Within SevenNet-l3i5 (machine-learned potential), AgCuSb2S4 (I-42m) is found to have a lowest ω_opt(Γ) (< 0 if imaginary) of -43.41 1/cm.
Within PBEsol, Cs2Ag2HfSe3S (P1) is found to have a lowest ω_opt(Γ) (< 0 if imaginary) of 30.64 1/cm, an orientationally averaged electronic relative permittivity ε_r,∞ of 5.243 and a static refractive index n(0) averaged over directions of 2.290.